tetragonal Cs3Ag2Cl3IBr (space group #119)
functional: LAK
remark: doubtful: it includes the strain energy of another functional's geometry
ΔE_mix vs. I4/mmm Cs3Ag2Cl3Br2 and I4/mmm Cs3Ag2Cl3I2: -1.686 meV per atom

monoclinic K3AgBr3I (space group #8)
functional: HSE
Debye temperature (elastic): 137.7 K

monoclinic Pb2CdUO6 (space group #14), negative charge carriers (e⁻)
functional: r2SCAN + spin-orbit coupling
remark: The undoped crystal's own electrons and holes change the coefficient by 10 μV/K or more up to 10¹⁸ per cm³ at 900 K, and the second set's often at heavier doping and lower temperature too. Those values hang on the gap, and on giving electrons and holes the same relaxation time. r2SCAN usually makes a gap too narrow. HSE06 gives these bands a gap of 2.98 eV; The electrons are so heavy that they may hop rather than move in bands, which the calculation assumes
Seebeck coefficient S at T = 900 K and doping concentration 1e+18 cm⁻³: -772 uV/K
Seebeck coefficient S at T = 900 K and doping concentration 1e+19 cm⁻³: -625 uV/K
Seebeck coefficient S at T = 900 K and doping concentration 1e+20 cm⁻³: -426 uV/K
Seebeck coefficient S at T = 900 K and doping concentration 1e+21 cm⁻³: -223 uV/K

Mn5Rh6Ga (space group Immm)
functional: r²SCAN
3d orbital population per Mn atom (occupied states): 5.5
Mn 3d-band center vs. E_F (occupied states): -2.68 eV
4d orbital population per Rh atom (occupied states): 8.5
Rh 4d-band center vs. E_F (occupied states): -2.56 eV
4s orbital population per Ga atom (occupied states): 1.2
Ga 4s-band center vs. E_F (occupied states): -7.21 eV